1. BaSiBi2 (P4/mmm, No. 123): r2SCAN net moment 0.00 μB per formula unit
2. NaLi2CuMoSe4 (P-42m, No. 111): PBEsol (remark: not the ground state) net moment 1.96 μB per formula unit
3. CsW3Te3 (P63/m): r2SCAN+rVV10 net moment 0.00 μB per formula unit
4. Ba2IrO4 (I4/mmm, No. 139): r2SCAN (remark: the magnetic order is undecided) net moment 0.87 μB per formula unit
5. Cd2I3Br (Cmc21): HSE06 net moment 0.00 μB per formula unit
6. ReB6O12 (P-1, No. 2): r2SCAN (remark: the magnetic order is undecided) net moment 1.00 μB per formula unit
7. La3Ni (Pnma, No. 62): PBE0 net moment 0.00 μB per formula unit
8. Cu2ZnHfTe4 (I-4, No. 82): r2SCAN net moment 0.00 μB per formula unit
9. Na3Mn4O8 (C2/m, No. 12): r2SCAN net moment 0.00 μB per formula unit
10. NiMnV4O12 (C2, No. 5): r2SCAN+U net moment 7.00 μB per formula unit
11. AgCuAl2S4 (I-4): rev-vdW-DF2 net moment 0.00 μB per formula unit
12. VCrZn4 (F-43m, No. 216): r2SCAN net moment 0.81 μB per formula unit